{"compound": "Sr₄GeTe₅", "space_group": "I4", "method": "r2SCAN+rVV10", "quadrupole coupling size (Ge) [MHz]": 42.0, "highest NQR line (Ge) [MHz]": 6.99}
{"compound": "Tl₂PbGeBr₆", "space_group": "P2₁/c", "method": "r2SCAN+rVV10", "quadrupole coupling size (Ge) [MHz]": 1.73, "highest NQR line (Ge) [MHz]": 0.275}